Simulation summary

## Fe1 Mn1 Pd6 (P4/mmm, No. 123)
GGA-PBEsol results
magnetic moment per formula unit: 8.75 μB

## Ti2MoB2 (P4/mbm)
r²SCAN results
magnetic moment per formula unit: 0.00 μB

## As1 Sc2 (P4/nmm, No. 129)
GGA-PBE results
magnetic moment: 0.00 μB per formula unit

## MnWO4 (C2/m)
r2SCAN+U results
total spin moment per formula unit: 0.00 μB

## Lu1 Ni6 Zn6 (P6/mmm, No. 191)
GGA-PBE results
net moment: 0.00 μB/formula unit

## Ca2 Cl2 Cr1 O2 (I4/mmm, No. 139)
GGA-PBEsol results
remark: not the ground state
magnetic moment: 4.00 μB/formula unit

## C1 Ir3 Sc1 (Pm-3m, No. 221)
r²SCAN results
total magnetic moment: 0.00 μB per formula unit

## Be2 Co2 Gd1 (I4/mmm, No. 139)
r²SCAN results
net moment: 0.00 μB/formula unit

## Ag1 Cd2 Pd1 (Fm-3m, No. 225)
GGA-PBEsol results
total spin moment per formula unit: 0.00 μB

## Ce4 Co1 La2 Sn2 (Amm2, No. 38)
AM05+SOC results
remark: doubtful; another spin order may be lower
total spin moment: 2.00 μB/formula unit

## Sc2Mn3Al (C2)
r²SCAN results
total spin moment: 0.00 μB/formula unit

## Al2 Fe1 O8 Te1 (Cmmm, No. 65)
r2SCAN+U results
total spin moment per formula unit: 0.00 μB

## Bi3 Lu1 O6 (R-3, No. 148)
r²SCAN results
total spin moment: 0.00 μB per formula unit

## Cd1 S2 Zn1 (I-42d, No. 122)
r2SCANh results
net magnetic moment: 0.00 μB per formula unit

## Ba3 Bi2 O9 Te1 (P-3c1, No. 165)
r²SCAN results
total magnetic moment: 0.00 μB per formula unit

## Bi1 F6 K3 (Fm-3m, No. 225)
HSE results
magnetic moment: 0.00 μB/formula unit

## Br1 Er3 O4 (Cmcm, No. 63)
GGA-PBE results
remark: 4f moments left out
magnetic moment per formula unit: 0.00 μB

## Cd1 Mg1 Te2 (I-42d, No. 122)
r2SCAN+rVV10 results
total spin moment per formula unit: 0.00 μB

## Al3 Ce1 Pt2 (P6/mmm, No. 191)
r²SCAN results
total magnetization per formula unit: 0.00 μB

## Ag1 S14 Ta6 Ti1 (P63/m, No. 176)
r²SCAN results
magnetic moment: 0.00 μB per formula unit

## Ba1 Cs2 O8 W2 (R-3m, No. 166)
r²SCAN results
magnetic moment: 0.00 μB per formula unit

## alpha-cesium chromium triiodide (P63/mmc, No. 194)
GGA-PBE results
magnetic moment per formula unit: 4.0 μB

## Ca1 Hf1 Rh4 Si4 (P4/mmm, No. 123)
r²SCAN results
magnetic moment: 0.00 μB per formula unit

## C2 Pd1 Ti3 (P63/mmc, No. 194)
r²SCAN results
remark: the magnetic order is undecided
magnetic moment per formula unit: 0.39 μB